First-principles data

crystal; space group; system; theory; defect formation enthalpy ΔHf [eV]
Hf2CSe; P63/mmc, No. 194; neutral Se_C, 32-atom cell, from the pure elements; DFT-r2SCAN; 2.49